{"compound": "As_Si substitutional impurity at the HfSi2(010)∥Si(001) interface", "system": "0.42×10¹⁴ per cm²", "method": "r2SCAN meta-GGA", "remark": "the contact is strongly strained; an idealized interface; this method failed its lab check", "segregation energy from bulk Si [eV]": -0.79, "segregation energy E_seg from the HfSi2 interior [eV]": -0.07}
{"compound": "As in place of Ge or Si at the interface of PtSi(110) on Si0.5Ge0.5(111)", "system": "0.63×10¹⁴ per cm²", "method": "r2SCAN meta-GGA", "remark": "a nearly equal site gives another shift; the reference site may not be converged; an idealized interface; this method failed its lab check", "segregation energy E_seg from the Si0.5Ge0.5 interior [eV]": -0.66, "segregation energy E_seg from the PtSi interior [eV]": -1.70}
{"compound": "S-for-Ge substitution at the Al/Ge interface, Al(001) on Ge(001)", "system": "1.55×10¹⁴ per cm²", "method": "HSE06 hybrid DFT", "remark": "another sort of site lies lower; the reference site may not be converged; an idealized interface; the same calculation in r2SCAN failed its lab check", "segregation energy from bulk Ge [eV]": -1.74}
{"compound": "oxygen interstitial at the PtSi(110)/Si0.5Ge0.5(111) interface", "system": "0.63×10¹⁴ per cm²", "method": "r2SCAN meta-GGA", "remark": "another sort of site lies lower; an idealized interface; this method failed its lab check", "segregation energy E_seg from the Si0.5Ge0.5 interior [eV]": -0.94, "segregation energy E_seg from the PtSi interior [eV]": -3.16}
{"compound": "B in place of Si at the interface of C54-TiSi2(311) on Si(111)", "system": "1.3×10¹⁴ per cm²", "method": "r2SCAN meta-GGA", "remark": "another sort of site lies lower; a nearly equal site gives another shift; the contact is strongly strained; the reference site may not be converged; a lone dopant may differ; an idealized interface; this method failed its lab check", "segregation energy from bulk Si [eV]": -0.74, "E_interface − E_bulk(C54-TiSi2) of the dopant [eV]": -1.63, "dopant redistribution energy from Si bulk into C54-TiSi2 bulk [eV]": 0.89}
{"compound": "Ge on (110) Si with Be substitution for either Ge or Si at the interface", "system": "1.59×10¹⁴ per cm²", "method": "HSE06 hybrid DFT", "segregation energy from bulk Si [eV]": -1.21, "segregation energy from bulk Ge [eV]": 0.17, "partitioning energy (bulk Ge minus bulk Si) [eV]": -1.38}
{"compound": "H_i at the C49-TiSi2(010)/Si(001) interface", "system": "0.84×10¹⁴ per cm²", "method": "r2SCAN meta-GGA", "remark": "another sort of site lies lower; the contact is strongly strained; an idealized interface; this method failed its lab check", "segregation energy from bulk Si [eV]": -1.47, "difference in dopant formation energy, interface minus bulk C49-TiSi2 [eV]": -0.85}
{"compound": "N substituting for Ge or Si at the PtSi(110)/Si0.5Ge0.5(111) interface", "system": "1.25×10¹⁴ per cm²", "method": "r2SCAN meta-GGA", "remark": "another sort of site lies lower; the reference site may not be converged; an idealized interface; this method failed its lab check", "segregation energy E_seg from the Si0.5Ge0.5 interior [eV]": -2.50, "segregation energy E_seg from the PtSi interior [eV]": -3.68, "energy of partitioning from Si0.5Ge0.5 into PtSi [eV]": 1.18}